## Al2SiSe (I-42d, No. 122)
DFT-r2SCAN results
zz component of the Al electric-field-gradient tensor in its principal axis system: -5.28 ×10²¹ V/m²
EFG asymmetry (Al): 0.48
absolute value of eQV_zz/h at the aluminum nucleus: 18.7 MHz
highest zero-field quadrupole resonance frequency of the Al nuclei: 5.39 MHz
zz component of the Si electric-field-gradient tensor in its principal axis system: -0.22 ×10²¹ V/m²
EFG asymmetry (Si): 0.00

## C14H16N2O (P-1, No. 2)
r2SCAN+rVV10 results
zz component of the O electric-field-gradient tensor in its principal axis system: -13.2 ×10²¹ V/m²
EFG asymmetry (O): 0.48
absolute value of eQV_zz/h at the oxygen nucleus: 8.16 MHz
highest zero-field quadrupole resonance frequency of the O nuclei: 2.35 MHz

## CsInThCl6 (P-31c, No. 163)
r2SCAN+rVV10 results
zz component of the Cl electric-field-gradient tensor in its principal axis system: 2.32 ×10²¹ V/m²
EFG asymmetry (Cl): 0.96
absolute value of eQV_zz/h at the chlorine nucleus: 4.57 MHz
highest zero-field quadrupole resonance frequency of the Cl nuclei: 2.62 MHz

## orthorhombic MnCoSi (Pnma)
DFT-r2SCAN results
zz component of the Mn electric-field-gradient tensor in its principal axis system: -1.67 ×10²¹ V/m²
EFG asymmetry (Mn): 0.62
absolute value of eQV_zz/h at the manganese nucleus: 13.3 MHz
highest zero-field quadrupole resonance frequency of the Mn nuclei: 3.75 MHz
zz component of the Co electric-field-gradient tensor in its principal axis system: -2.29 ×10²¹ V/m²
EFG asymmetry (Co): 0.28

## TlNbF6 (R-3, No. 148)
DFT-r2SCAN results
zz component of the F electric-field-gradient tensor in its principal axis system: 3.51 ×10²¹ V/m²
EFG asymmetry (F): 0.17

## Y6CoBi2 (P-62m, No. 189)
r2SCAN+rVV10 results
zz component of the Co electric-field-gradient tensor in its principal axis system: 2.94 ×10²¹ V/m²
EFG asymmetry (Co): 0.00
absolute value of eQV_zz/h at the cobalt nucleus: 29.9 MHz
highest zero-field quadrupole resonance frequency of the Co nuclei: 6.40 MHz
zz component of the Bi electric-field-gradient tensor in its principal axis system: -6.07 ×10²¹ V/m²
EFG asymmetry (Bi): 0.00

## K2ThSe3 (C2/m, No. 12)
r2SCAN+rVV10 results
zz component of the Th electric-field-gradient tensor in its principal axis system: 3.68 ×10²¹ V/m²
EFG asymmetry (Th): 0.38
absolute value of eQV_zz/h at the thorium nucleus: 276 MHz
highest zero-field quadrupole resonance frequency of the Th nuclei: 80.7 MHz

## SrIr2O6 (P-31m, No. 162)
DFT-r2SCAN results
zz component of the Sr electric-field-gradient tensor in its principal axis system: -4.29 ×10²¹ V/m²
EFG asymmetry (Sr): 0.05
absolute value of eQV_zz/h at the strontium nucleus: 31.6 MHz
highest zero-field quadrupole resonance frequency of the Sr nuclei: 5.27 MHz
zz component of the O electric-field-gradient tensor in its principal axis system: 6.62 ×10²¹ V/m²
EFG asymmetry (O): 0.73

## Tl2U3NpO12 (R-3m, No. 166)
r2SCAN+U results
zz component of the Tl electric-field-gradient tensor in its principal axis system: -4.93 ×10²¹ V/m²
EFG asymmetry (Tl): 0.00

## Cs2TiGe3O9 (P63/m, No. 176)
DFT-r2SCAN results
zz component of the Cs electric-field-gradient tensor in its principal axis system: 11.2 ×10²¹ V/m²
EFG asymmetry (Cs): 0.00
absolute value of eQV_zz/h at the cesium nucleus: 0.931 MHz
highest zero-field quadrupole resonance frequency of the Cs nuclei: 0.200 MHz
zz component of the Ti electric-field-gradient tensor in its principal axis system: -1.36 ×10²¹ V/m²
EFG asymmetry (Ti): 0.00

## K2TlCu2Cl6 (C2/m, No. 12)
r2SCAN+U+rVV10 results
zz component of the K electric-field-gradient tensor in its principal axis system: -1.10 ×10²¹ V/m²
EFG asymmetry (K): 0.65
absolute value of eQV_zz/h at the potassium nucleus: 1.61 MHz
highest zero-field quadrupole resonance frequency of the K nuclei: 0.859 MHz
zz component of the Tl electric-field-gradient tensor in its principal axis system: -11.6 ×10²¹ V/m²
EFG asymmetry (Tl): 0.30

## Ta6VMo5 (Immm, No. 71)
DFT-r2SCAN results
zz component of the V electric-field-gradient tensor in its principal axis system: 0.30 ×10²¹ V/m²
EFG asymmetry (V): 0.01
absolute value of eQV_zz/h at the vanadium nucleus: 0.380 MHz
highest zero-field quadrupole resonance frequency of the V nuclei: 0.081 MHz

## Ca3Rh2P3 (Cmcm, No. 63)
DFT-r2SCAN results
zz component of the Rh electric-field-gradient tensor in its principal axis system: 8.28 ×10²¹ V/m²
EFG asymmetry (Rh): 0.06

## Ce2ZrS5 (Pnma, No. 62)
DFT-r2SCAN results
zz component of the Zr electric-field-gradient tensor in its principal axis system: 5.22 ×10²¹ V/m²
EFG asymmetry (Zr): 0.98
absolute value of eQV_zz/h at the zirconium nucleus: 22.2 MHz
highest zero-field quadrupole resonance frequency of the Zr nuclei: 5.89 MHz

## LiBaPmSe3 (P21/m)
r2SCAN+rVV10 results
zz component of the Li electric-field-gradient tensor in its principal axis system: 0.035 ×10²¹ V/m²
EFG asymmetry (Li): 0.54
absolute value of eQV_zz/h at the lithium nucleus: 0.034 MHz
highest zero-field quadrupole resonance frequency of the Li nuclei: 0.018 MHz
zz component of the Ba electric-field-gradient tensor in its principal axis system: 2.87 ×10²¹ V/m²
EFG asymmetry (Ba): 0.57

## monoclinic lanthanum oxyorthosilicate
DFT-r2SCAN results
zz component of the Si electric-field-gradient tensor in its principal axis system: -2.21 ×10²¹ V/m²
EFG asymmetry (Si): 0.88

## C15H14BrNO (P-1, No. 2)
r2SCAN+rVV10 results
zz component of the O electric-field-gradient tensor in its principal axis system: 16.0 ×10²¹ V/m²
EFG asymmetry (O): 0.75
absolute value of eQV_zz/h at the oxygen nucleus: 9.89 MHz
highest zero-field quadrupole resonance frequency of the O nuclei: 2.72 MHz
zz component of the N electric-field-gradient tensor in its principal axis system: -11.5 ×10²¹ V/m²
EFG asymmetry (N): 0.07

## BaAg2Ga2 (P4/nmm, No. 129)
DFT-r2SCAN results
zz component of the Ba electric-field-gradient tensor in its principal axis system: 0.66 ×10²¹ V/m²
EFG asymmetry (Ba): 0.00
absolute value of eQV_zz/h at the barium nucleus: 3.75 MHz
highest zero-field quadrupole resonance frequency of the Ba nuclei: 1.87 MHz

## CaNiSi3 (I4mm, No. 107)
DFT-r2SCAN results
zz component of the Ca electric-field-gradient tensor in its principal axis system: 1.31 ×10²¹ V/m²
EFG asymmetry (Ca): 0.00
absolute value of eQV_zz/h at the calcium nucleus: 1.29 MHz
highest zero-field quadrupole resonance frequency of the Ca nuclei: 0.277 MHz
zz component of the Ni electric-field-gradient tensor in its principal axis system: -1.83 ×10²¹ V/m²
EFG asymmetry (Ni): 0.00

## Zr4PdCu3 (Cm)
DFT-r2SCAN results
zz component of the Pd electric-field-gradient tensor in its principal axis system: 10.5 ×10²¹ V/m²
EFG asymmetry (Pd): 0.10
absolute value of eQV_zz/h at the palladium nucleus: 167 MHz
highest zero-field quadrupole resonance frequency of the Pd nuclei: 50.0 MHz

## Sr-122 (I4/mmm, No. 139)
DFT-r2SCAN results
zz component of the As electric-field-gradient tensor in its principal axis system: 0.92 ×10²¹ V/m²
EFG asymmetry (As): 0.40
absolute value of eQV_zz/h at the arsenic nucleus: 6.95 MHz
highest zero-field quadrupole resonance frequency of the As nuclei: 3.56 MHz

## Sn2GeBr6 (P-3m1, No. 164)
r2SCAN+rVV10 results
zz component of the Sn electric-field-gradient tensor in its principal axis system: 0.85 ×10²¹ V/m²
EFG asymmetry (Sn): 0.00
zz component of the Ge electric-field-gradient tensor in its principal axis system: 1.33 ×10²¹ V/m²
EFG asymmetry (Ge): 0.00
absolute value of eQV_zz/h at the germanium nucleus: 6.31 MHz
highest zero-field quadrupole resonance frequency of the Ge nuclei: 1.05 MHz

## RbCdAuSe2 (Cmme)
r2SCAN+rVV10 results
zz component of the Se electric-field-gradient tensor in its principal axis system: -9.48 ×10²¹ V/m²
EFG asymmetry (Se): 0.98

## NbPd8Cu2 (C2/m, No. 12)
DFT-r2SCAN results
zz component of the Nb electric-field-gradient tensor in its principal axis system: -0.64 ×10²¹ V/m²
EFG asymmetry (Nb): 0.19
absolute value of eQV_zz/h at the niobium nucleus: 4.94 MHz
highest zero-field quadrupole resonance frequency of the Nb nuclei: 0.821 MHz
zz component of the Cu electric-field-gradient tensor in its principal axis system: -0.65 ×10²¹ V/m²
EFG asymmetry (Cu): 0.88

## LaNiPO (P4/nmm, No. 129)
DFT-r2SCAN results
zz component of the La electric-field-gradient tensor in its principal axis system: 4.02 ×10²¹ V/m²
EFG asymmetry (La): 0.00
absolute value of eQV_zz/h at the lanthanum nucleus: 20.0 MHz
highest zero-field quadrupole resonance frequency of the La nuclei: 4.29 MHz
zz component of the Ni electric-field-gradient tensor in its principal axis system: 0.90 ×10²¹ V/m²
EFG asymmetry (Ni): 0.00

## TaSbSe4 (C2/m, No. 12)
r2SCAN+rVV10 results
zz component of the Ta electric-field-gradient tensor in its principal axis system: -15.5 ×10²¹ V/m²
EFG asymmetry (Ta): 0.68
absolute value of eQV_zz/h at the tantalum nucleus: 1184 MHz
highest zero-field quadrupole resonance frequency of the Ta nuclei: 241 MHz
zz component of the Sb electric-field-gradient tensor in its principal axis system: 5.46 ×10²¹ V/m²
EFG asymmetry (Sb): 0.17

## Sc5Au4Al (P4/mmm)
DFT-r2SCAN results
zz component of the Al electric-field-gradient tensor in its principal axis system: -0.36 ×10²¹ V/m²
EFG asymmetry (Al): 0.00
absolute value of eQV_zz/h at the aluminum nucleus: 1.26 MHz
highest zero-field quadrupole resonance frequency of the Al nuclei: 0.379 MHz

## chalcopyrite CuInS2 (I-42d)
DFT-r2SCAN results
zz component of the Cu electric-field-gradient tensor in its principal axis system: 0.114 ×10²¹ V/m²
EFG asymmetry (Cu): 0.00
absolute value of eQV_zz/h at the copper nucleus: 0.606 MHz
highest zero-field quadrupole resonance frequency of the Cu nuclei: 0.303 MHz
zz component of the In electric-field-gradient tensor in its principal axis system: 0.168 ×10²¹ V/m²
EFG asymmetry (In): 0.00

## AgTa3S6 (P63/mcm, No. 193)
DFT-r2SCAN results
zz component of the Ag electric-field-gradient tensor in its principal axis system: -2.17 ×10²¹ V/m²
EFG asymmetry (Ag): 0.00
zz component of the S electric-field-gradient tensor in its principal axis system: -3.00 ×10²¹ V/m²
EFG asymmetry (S): 0.86
absolute value of eQV_zz/h at the sulfur nucleus: 5.04 MHz
highest zero-field quadrupole resonance frequency of the S nuclei: 2.81 MHz

## BaInSb (Pnma, No. 62)
r2SCAN+rVV10 results
zz component of the Ba electric-field-gradient tensor in its principal axis system: 6.96 ×10²¹ V/m²
EFG asymmetry (Ba): 0.09
absolute value of eQV_zz/h at the barium nucleus: 39.7 MHz
highest zero-field quadrupole resonance frequency of the Ba nuclei: 19.9 MHz
zz component of the In electric-field-gradient tensor in its principal axis system: 9.90 ×10²¹ V/m²
EFG asymmetry (In): 0.36

## Ti2CrGa (P4/mmm, No. 123)
DFT-r2SCAN results
zz component of the Ti electric-field-gradient tensor in its principal axis system: -0.54 ×10²¹ V/m²
EFG asymmetry (Ti): 0.00
absolute value of eQV_zz/h at the titanium nucleus: 3.25 MHz
highest zero-field quadrupole resonance frequency of the Ti nuclei: 0.696 MHz
zz component of the Cr electric-field-gradient tensor in its principal axis system: 4.73 ×10²¹ V/m²
EFG asymmetry (Cr): 0.00

## Nb2MnRh9 (P4/mmm, No. 123)
DFT-r2SCAN results
zz component of the Nb electric-field-gradient tensor in its principal axis system: -0.64 ×10²¹ V/m²
EFG asymmetry (Nb): 0.00
absolute value of eQV_zz/h at the niobium nucleus: 4.92 MHz
highest zero-field quadrupole resonance frequency of the Nb nuclei: 0.821 MHz
zz component of the Mn electric-field-gradient tensor in its principal axis system: 0.30 ×10²¹ V/m²
EFG asymmetry (Mn): 0.00